crystal	system	method	calculated band gap [eV]
monoclinic W18O49	(001) in-plane biaxial strain of +0.75%	MS-PBEl	0.0